First-principles data

crystal; symmetry; case; method; remark; result
Sb3Sr on amorphous ZrO2; -; -; r²SCAN; "a learned potential made the glass; this method failed a lab check: effective work function on HfO₂"; effective work function 3.826 eV
C6H16I2N2Pd; C2/c; -; HSE06; -; "theoretical least direct gap 2.68 eV; theoretical band gap with spin-orbit coupling 2.58 eV; theoretical least direct gap with spin-orbit coupling 2.58 eV"
zinc gallium selenide (ZnGa2Se4); Fd-3m; -; PBEsol; -; hole mass (harmonic mean over directions) 0.538 m_e
Sn4S2Se5Te; P3m1; -; r2SCAN-L; -; theoretical band gap 0.00 eV
RhGe on 6H-SiC(000-1); -; -; r²SCAN; -; interface energy 1.53 J/m²
(101)-oriented YNiB4 surface; I4/mmm; 2 B termination above 2 Ni; r²SCAN; -; work function 5.22 eV
BNH2Br2; Cmc2_1; -; r2SCAN+rVV10; -; "quadrupole coupling size (N) 0.542 MHz; highest NQR line (N) 0.533 MHz; field gradient Vzz (H) 3.04 ×10²¹ V/m²; field gradient's asymmetry (H) 0.01; quadrupole coupling size (H) 0.210 MHz; highest NQR line (H) 0.158 MHz"
PdNi2Sn4; C2/m; -; PBEsol; -; volume 18.4 Å³ per atom